First-principles data

formula, space group, theory, result
Al1 Cs1 O2, Fd-3m, HSE, calculated energy band gap 6.14 eV
Ga3 N4 Sc1, P-43m, GGA-PBEsol, cell volume per atom 12.1 Å³ per atom